[r²SCAN] Nb3Co8Pt (space group P3m1): resistivity times mean free path along worst axis = 26.1 ×10⁻¹⁶ Ω m², spin polarisation of current = 36 %
[r²SCAN] amorphous Ni44Pt31B18P7 (remark: a learned potential made the glass): harmonic heat capacity (500 K) = 0.263 J/(g K), harmonic heat capacity (600 K) = 0.267 J/(g K)
[r²SCAN] SrMg3SnN4 (space group Cm): elastic constant (C44) = 52.8 GPa, elastic constant (C55) = 78.3 GPa, elastic constant (C66) = 48.6 GPa, elastic constant (C15) = 16.8 GPa, elastic constant (C25) = -2.6 GPa, elastic constant (C35) = 2.4 GPa
[r2SCAN+U] CaYNiTaO6 (space group Pc): largest atomic moment = 1.71 μB, magnetisation = 0.00 T, lead of parallel spins over the best other order = -6 meV per magnetic atom